Computed values

According to DFT-r2SCAN, tetragonal Zr6AgAl in I4/mmm has an absorption of a small sphere in water (400 to 700 nm) of 16 μm²/μm³ and an absorption of a small sphere in water (700 to 1350 nm) of 4.5 μm²/μm³.